According to r2SCAN, ammonium beryllium phosphate (Pna2<sub>1</sub>) has an elastic tensor component C<sub>11</sub> of 93.6 GPa, an elastic tensor component C<sub>12</sub> of 52.7 GPa, an elastic tensor component C<sub>13</sub> of 54.9 GPa, an elastic tensor component C<sub>22</sub> of 119 GPa, an elastic tensor component C<sub>23</sub> of 27.6 GPa and an elastic tensor component C<sub>33</sub> of 133 GPa.
At the r²SCAN+rVV10 level, AgTe2Se4 (P-1) shows an elastic tensor component C<sub>44</sub> of 19.2 GPa, an elastic tensor component C<sub>55</sub> of 16.0 GPa, an elastic tensor component C<sub>66</sub> of 14.6 GPa, an elastic tensor component C<sub>14</sub> of -3.4 GPa, an elastic tensor component C<sub>15</sub> of -0.2 GPa and an elastic tensor component C<sub>16</sub> of -1.4 GPa.
According to r2SCAN, Ca<sub>4</sub>Ga<sub>3</sub>Zn (Pmm2) has an elastic tensor component C<sub>44</sub> of 37.7 GPa, an elastic tensor component C<sub>55</sub> of 23.1 GPa and an elastic tensor component C<sub>66</sub> of 39.5 GPa.
At the r2SCAN level, AuCu<sub>2</sub>Sb<sub>8</sub>Y<sub>4</sub> (I-42m) shows an elastic tensor component C<sub>11</sub> of 122 GPa, an elastic tensor component C<sub>13</sub> of 58.7 GPa, an elastic tensor component C<sub>33</sub> of 85.5 GPa and an elastic tensor component C<sub>66</sub> of 31.0 GPa.
According to r2SCAN, AlPd<sub>6</sub>Sb (P4/mmm) has an elastic tensor component C<sub>11</sub> of 237 GPa, an elastic tensor component C<sub>12</sub> of 142 GPa, an elastic tensor component C<sub>13</sub> of 142 GPa, an elastic tensor component C<sub>33</sub> of 232 GPa, an elastic tensor component C<sub>44</sub> of 77.6 GPa and an elastic tensor component C<sub>66</sub> of 76.4 GPa.
According to r2SCAN, Sc3Ru3Ge2B (P-62m) has an elastic tensor component C<sub>11</sub> of 295 GPa, an elastic tensor component C<sub>12</sub> of 113 GPa, an elastic tensor component C<sub>13</sub> of 100 GPa, an elastic tensor component C<sub>33</sub> of 262 GPa and an elastic tensor component C<sub>44</sub> of 116 GPa.
According to r2SCAN, Ca<sub>2</sub>CoNPd (P4/mmm) has an elastic tensor component C<sub>11</sub> of 140 GPa, an elastic tensor component C<sub>12</sub> of 35.7 GPa, an elastic tensor component C<sub>13</sub> of 38.1 GPa, an elastic tensor component C<sub>33</sub> of 281 GPa, an elastic tensor component C<sub>44</sub> of 29.2 GPa and an elastic tensor component C<sub>66</sub> of 38.6 GPa.
At the r2SCAN level, Ba<sub>5</sub>Mg<sub>4</sub>Zn (P4/mmm) shows an elastic tensor component C<sub>11</sub> of 27.1 GPa, an elastic tensor component C<sub>12</sub> of 11.6 GPa, an elastic tensor component C<sub>13</sub> of 13.8 GPa, an elastic tensor component C<sub>33</sub> of 26.2 GPa, an elastic tensor component C<sub>44</sub> of 17.8 GPa and an elastic tensor component C<sub>66</sub> of 17.1 GPa.